DFT (PBEsol) predicts that GaScMgS4 (Imma) has a formation energy per atom of -1.36 eV per atom. r²SCAN+U predicts that Np3Hg2KCl12 (C2/m) has a band center ε_5f − E_VBM of occupied Np states of -1.90 eV, a number of electrons in occupied 3p states per Cl atom of 5.3 and a band center ε_3p − E_VBM of occupied Cl states of -3.18 eV. r2SCAN meta-GGA gives Sn2Cu4Sc3Si2 (Immm) a volume per atom of 16.8 A^3/atom. r²SCAN+rVV10 predicts that CuRb2Cs3Sb2 (R-3m) has a rubidium electric field gradient (Vzz) of 4.45 ×10²¹ V/m², a (Vxx − Vyy)/Vzz at the Rb site of 0.00, a magnitude of e²qQ/h at the Rb site of 14.4 MHz, a highest ν_NQR(Rb) of 7.18 MHz, a copper electric field gradient (Vzz) of -7.81 ×10²¹ V/m² and a (Vxx − Vyy)/Vzz at the Cu site of 0.00. r2SCAN meta-GGA gives TiSrO3 (P21/m) a convex hull distance ΔE_hull of 82 meV atom⁻¹, a cohesive energy Ec of 6.37 eV per atom and a mass density of 3.73 g/cc. Experimentally, TiSrO3 (phase not stated) has a density of 5110 kg/m³ (single crystal, cubic m3m). r2SCAN meta-GGA gives Ga3CuPd4Y2 (P-4m2) a 450 nm reflectance of 43 %, a 550 nm reflectance of 59 %, a 633 nm reflectance of 69 % and a 650 nm reflectance of 69 %. r2SCAN meta-GGA gives IrRhO4 (I41md) a CIELAB lightness of 55, an a* value of 2, a b* value of -5 and a chroma C* of 6. r2SCAN meta-GGA predicts that delta-Y2S3 (P21/m) (T = 600 K) has a lattice heat conductivity of 1.6 W m⁻¹ K⁻¹, a lattice thermal conductivity κl in the absence of isotopic disorder of 1.6 W m⁻¹ K⁻¹, a lattice thermal conductivity including grain-boundary scattering (100 nm grains) of 1.3 W m⁻¹ K⁻¹, a lattice component of thermal diffusivity of 0.97 mm²/s, a constant-volume heat capacity of 1.69 MJ/(m³ K) and a mode-heat-capacity-weighted average anharmonic linewidth as a percentage of frequency of 4.0.